First-principles data

AlP$_3$ in R$\bar{3}$m, rhombohedral / r2SCAN meta-GGA / Al 3p partial density of states at the Fermi level per eV per Al atom: 0.006 / P 3p partial density of states at the Fermi level per eV per P atom: 0.029
Cmcm TiSi2(010) on C2/m As2Te3(201) / r2SCAN+rVV10 with HSE06 band edges (remark: this method failed a lab check: a barrier's change between two metals on one substrate) / n-type Schottky barrier height: 0.384 eV / p-type Schottky barrier height: 0.282 eV
Ag2WO4 in Pnn2 / rVV10 / atomic volume: 13.9 A^3/atom
Ag$_2$ZnIn$_2$S$_5$ in Cm, monoclinic / HSE06 with spin–orbit coupling / intrinsic Seebeck coefficient at 900 K with DOS scattering: -691 μV K⁻¹